{"compound": "O–Ge complex in the 8 µm Si layer doped at 3×10¹⁴ cm⁻³", "method": "VASP (PBE, one k-point)", "first trap level above Ev [eV]": 0.694, "conduction band edge minus last level energy [eV]": 0.461, "log10 of the dark current per unit area [A/cm²]": -15.7}